PbMg₈Hg₇Zn₁₆S₃₂ [P4̄2m] / r²SCANh / volume 22.0 Å³/atom
yttrium(III) fluoride [P3̄c1], In replacing Y, substituted fraction x = 1/6 / HSE06 / calculated widest gap near the Fermi level 7.308 eV / calculated gap between filled and empty levels 7.308 eV
BaNb₃O₇N [Cm] / r2SCAN / formation energy -2.74 eV/atom
TaWGe [P6̄2m] / r2SCAN (remark: metallic, and in good metals electrons carry most of the heat) / bulk over shear modulus 2.15 / longitudinal sound speed 5.09 km/s / transverse sound speed 2.73 km/s / mean sound speed 3.05 km/s / Debye temperature 361 K / minimum lattice thermal conductivity 0.93 W/(m K)
K₃InU₃S₈ [R3̄m] / r²SCAN+rVV10 / nearest neighbours (In–S) 2.71 Å / nearest neighbours (U–S) 2.77 Å / nearest neighbours (K–S) 3.17 Å
Zr₂Co₂Au [P4/mbm] / r2SCAN / magnetic moment 0.00 μB/atom
vanadium(II) oxide [Fm3̄m] / r2SCAN / magnetic moment 0.00 μB/atom
NaGaUO₅ [C2/c] / r2SCAN / nearest neighbours (Ga–O) 1.84 Å / nearest neighbours (U–O) 2.05 Å / nearest neighbours (Na–O) 2.36 Å